Calculated properties

[Boltzmann equation in r2SCAN] hexagonal NiS, temperature: 300: mean relative phonon linewidth at room temperature (BTE, r2SCAN) = 2.85 %, relative coherence contribution to the lattice thermal conductivity at room temperature (BTE, r2SCAN) = 2.40 %
[Boltzmann equation in r2SCAN] Zn4B6O13 (space group I-43m, cubic), temperature: 300: mean relative phonon linewidth at room temperature (BTE, r2SCAN) = 0.84 %
[Boltzmann equation in r2SCAN] MnVO4 (space group Cmcm, orthorhombic), temperature: 300: mean relative phonon linewidth at room temperature (BTE, r2SCAN) = 2.68 %, relative coherence contribution to the lattice thermal conductivity at room temperature (BTE, r2SCAN) = 6.06 %
[Boltzmann equation in r2SCAN] NaHg2InTe4 (space group I-4, tetragonal), temperature: 300: mean relative phonon linewidth at room temperature (BTE, r2SCAN) = 8.79 %